We ran DFT-r2SCAN on Ga8Zn3Y3 (Immm, #71) and found that its energy width ΔE of the hyperbolic window is 0.00 eV and its mean interband ε″ (800–2500 nm) is 45.